According to r2SCAN+rVV10, BaTe<sub>6</sub>Y<sub>4</sub> (Cmcm) has a band centre from the Fermi level (filled shells, Te 5p) of -3.71 eV.
At the r²SCAN level, Se<sub>5</sub>Sn<sub>2</sub>Sr (Cmcm) shows a net moment of 0.00 μB per atom.
According to HISS+SOC, COZr<sub>2</sub> (R-3m) (under uniaxial strain of +0.5% in the [0001] direction) has a density of states within about 0.2 eV of the Fermi level of 0.213 states/eV per atom, a mean Fermi velocity of 7.749 10⁵ m/s, an energy relative to the unstrained cell of 0.320 meV/atom and a uniaxial stress, positive in tension of 1.633 GPa.
According to r²SCAN, La<sub>3</sub>NPd (Pnma) has an elastic constant (C44) of 14.9 GPa, an elastic constant (C55) of 22.9 GPa and an elastic constant (C66) of 22.0 GPa.